Task: estimate the DFT-r2SCAN result for NaBa₂RuO₆(110) (space group Fm-3m) (t_film = 5.8 Å).
Answer: largest spin moment on one atom 0.513 μB

Q: What does DFT-HSE06 give for LaAgSe₂ (space group Cc)?
A: The theoretical least direct gap is 2.67 eV and the theoretical band gap with spin-orbit coupling is 2.01 eV.